We ran PBEsol+DMFT on the MoCo2Ni (100) surface (I-4m2) (3.5 Å film) and found that its γ is 39.400 mJ/(mol K²).

We ran DFT-r2SCAN on Eu2MgNpO6 (P-1) and found that its distance to the convex hull is 77 meV per atom, its energy of cohesion is 5.99 eV per atom, its DOS at EF is 0.97 per eV per atom, its unrenormalized Sommerfeld coefficient γ0 is 22.8 mJ/(mol K²), its ρ_calc is 8.13 g/cm^3 and its heat of formation with spin-orbit effects included is -3.272 eV per atom.

When Ba2SrTe2 (P4/mbm) is calculated with r2SCAN+rVV10, the distance to the convex hull is 47 meV per atom, the energy of cohesion is 3.93 eV per atom, the DOS at EF is 0.19 per eV per atom, the unrenormalized Sommerfeld coefficient γ0 is 2.30 mJ/(mol K²), the ρ_calc is 5.15 g/cm^3 and the heat of formation with spin-orbit effects included is -1.639 eV per atom.

When Ca2Zn2Ge (C2/m) is calculated with DFT-r2SCAN, the distance to the convex hull is 92 meV per atom, the energy of cohesion is 2.63 eV per atom, the DOS at EF is 0.38 per eV per atom, the unrenormalized Sommerfeld coefficient γ0 is 4.50 mJ/(mol K²) and the ρ_calc is 4.12 g/cm^3.

When Hf2MnSi2 (C2/m) is calculated with DFT-r2SCAN, the distance to the convex hull is 42 meV per atom, the energy of cohesion is 5.79 eV per atom, the DOS at EF is 0.53 per eV per atom, the unrenormalized Sommerfeld coefficient γ0 is 6.25 mJ/(mol K²), the ρ_calc is 9.64 g/cm^3 and the heat of formation with spin-orbit effects included is -0.737 eV per atom.

When Ta2Nb3Au (P4/mmm) is calculated with DFT-r2SCAN, the distance to the convex hull is 66 meV per atom, the energy of cohesion is 6.48 eV per atom, the DOS at EF is 0.95 per eV per atom, the unrenormalized Sommerfeld coefficient γ0 is 13.50 mJ/(mol K²), the ρ_calc is 12.93 g/cm^3 and the heat of formation with spin-orbit effects included is -0.054 eV per atom.

When VPd2 (Immm) (double counting: fixed, bands: pbesol, kelvin: 600) is calculated with PBEsol+DMFT at 600 K with a fixed double counting, the share of the density of states projected onto magnetic ions at the poorer gap edge in dynamical mean-field theory (0 if there is no gap or a wide band sets it) is 0.00 % and the electronic heat capacity coefficient by DMFT is 9 mJ/(mol K²).

When Ag3CuF8 (R-3m) is calculated with DFT-r2SCAN, the distance to the convex hull is 0.0 meV per atom, the energy of cohesion is 3.10 eV per atom, the DOS at EF is 0.08 per eV per atom, the unrenormalized Sommerfeld coefficient γ0 is 2.3 mJ/(mol K²) and the ρ_calc is 5.90 g/cm^3.